DFT results

We ran HSE06 on Al₂PAsO₈ (space group #65) (applied [001]–[100] shear of +2.4%) and found that its frequency of the lowest Γ-point optical mode (negative values denote imaginary frequencies) is 193.5 1/cm. When MnVYSi₂ (space group #119) is calculated with r2SCAN with spin–orbit coupling, the local orbital moment on V for spin quantisation along the c axis is -0.032 Bohr magnetons and the orbital magnetic moment of vanadium with spins along the a axis is -0.026 Bohr magnetons. We ran HSE06 on GeTe (space group Cmcm) and found that its calculated monolayer band gap is 0.81 eV. When the TaN(112̄0) (P6̄2m)/rock-salt MgO(100) interface is calculated with r2SCAN+rVV10 with HSE06 band edges (remark: this method failed a lab check: a barrier's change between two metals on one substrate), the φBn is 4.56 eV and the φBp is 2.13 eV. When CrCoF₆ (space group #148) (at the lattice parameters of CoWF₆) is calculated with r2SCAN (remark: doubtful: the run may have ended in a false, metastable or unconverged electronic or spin state; without LO-TO splitting), the highest phonon wavenumber at q = 0 (without LO–TO splitting) is 712 1/cm. When Ca4(CN2)N2 (space group Pnma) is calculated with r2SCAN, the vibrational Helmholtz free energy at 50 K is 72 meV per atom, the vibrational Helmholtz free energy at 100 K is 71 meV per atom, the vibrational Helmholtz free energy at 200 K is 61 meV per atom, the vibrational Helmholtz free energy at 298 K is 43 meV per atom, the vibrational Helmholtz free energy at 600 K is -48 meV per atom and the vibrational Helmholtz free energy at 1000 K is -222 meV per atom. When Ta2WMn5Al (space group Imma) (double counting: fixed, bands: r2scan, kelvin: 600) is calculated with r2SCAN+DMFT at 600 K with a fixed double counting, paramagnetic, the PM-state E_gap (DMFT) is 0.0 eV, the m*/m_band (DMFT) is 1.49, the Sommerfeld parameter γ per f.u. in dynamical mean-field theory (DMFT) is 48.1 mJ/(mol K²), the largest persistent on-site moment along one axis in the paramagnetic DMFT solution is 0.72 Bohr magnetons and the largest equal-time local moment along one axis in DMFT is 2.10 Bohr magnetons. We ran AM05 on GaNi₂Zn (space group #225) and found that its frequency of the lowest Γ-point optical mode (negative values denote imaginary frequencies) is 174.2 1/cm. We ran r2SCAN+U on the TiNa₂Cl₄ (011) surface (space group #55) (outermost layer NaCl, subsurface Cl) and found that its site-projected magnetic moment of the outermost Ti atoms is 1.50 Bohr magnetons. We ran r2SCAN+rVV10 on C12H12N4O4Zn (space group P-1) and found that its Bader partial charge averaged over Zn sites is 1.29 e, its Bader partial charge averaged over C sites is 0.17 e, its Bader partial charge averaged over O sites is -0.64 e, its Bader partial charge averaged over N sites is -0.43 e and its Bader partial charge averaged over H sites is 0.08 e. When Ru₂PdO₅ (space group #31) is calculated with r2SCAN, the formation energy from the elements is -0.85 eV/atom. We ran r2SCAN+rVV10 on Sr4P2Se (space group Fd-3m) and found that its single-axis rms displacement u_rms (Sr, 298 K) is 0.126 Å, its single-axis rms displacement u_rms (P, 298 K) is 0.127 Å and its single-axis rms displacement u_rms (Se, 298 K) is 0.136 Å. We ran r2SCAN on a random solid solution of Nb₁.₅V₁.₅B₄ (space group #71) and found that its mixing enthalpy ΔH_mix is 51.2 meV per atom, its alloy interaction parameter is 0.478 eV per shared site, its crystallographic density Dx is 6.45 g/cm^3 and its excess volume relative to Vegard's law is 1.2 %. When KGeH2F8 (space group P-1) is calculated with HSE06, the calculated direct gap Eg^dir is 2.76 eV. We ran r2SCAN+rVV10 on C₁₅H₁₃BrCl₂N₂O₃ (space group #2) and found that its minimum C–Cl interatomic distance is 1.72 Å and its minimum C–Br interatomic distance is 1.89 Å. When Al₈Mo₂W (space group #12) is calculated with r2SCAN (remark: metallic, and in good metals electrons carry most of the heat), the ratio of bulk modulus to shear modulus is 1.34, the longitudinal elastic wave velocity (vl) is 7.23 km/s, the S-wave velocity VS is 4.42 km/s, the average elastic wave velocity vm is 4.88 km/s, the Debye temperature is 590 K and the minimum lattice thermal conductivity κ_min is 1.5 W m⁻¹ K⁻¹. When the neutral nitrogen interstitial (Nᵢ) in Ti₂NaO₄ (space group #227) (relative to the pure elements, supercell of 28 atoms) is calculated with r2SCAN, the defect formation energy is 2.68 eV. We ran r2SCAN on CeLi₃Sb₂ (space group #164) and found that its occupied Sb 5p band center relative to the valence band maximum is -1.89 eV. We ran r2SCAN on Ga₄La₃Ge (space group #140) and found that its La 5d partial density of states at the Fermi level per eV per La atom is 0.60, its La 4f partial density of states at the Fermi level per eV per La atom is 0.090, its Ga 4s partial density of states at the Fermi level per eV per Ga atom is 0.022, its Ga 4p partial density of states at the Fermi level per eV per Ga atom is 0.32, its Ge 4s partial density of states at the Fermi level per eV per Ge atom is 0.007 and its Ge 4p partial density of states at the Fermi level per eV per Ge atom is 0.70. We ran r2SCAN on Zr₃Ba₈Sb₄O₂₄ (space group #139) and found that its V/N is 14.7 A^3/atom. When V₂BaO₆ (space group #21) is calculated with r2SCAN shifted to the HSE06 gap, the refractive index at 589 nm for light polarized along a is 2.07, the refractive index at 589 nm for light polarized along b is 1.99 and the refractive index along the c axis at 589 nm is 2.01. When Sc₃AsSe₂ (space group #12) is calculated with r2SCAN, the worst-axis resistivity scaling figure of merit ρ0 × λ is 18.7 ×10⁻¹⁶ Ω m². When Nb₃B₂ (space group #127) is calculated with r2SCAN, the mean Nb Bader volume is 13.7 Å^3 and the mean B Bader volume is 11.1 Å^3. We ran r2SCAN on CuF₂ (space group #65) and found that its calculated direct gap Eg^dir is 1.50 eV.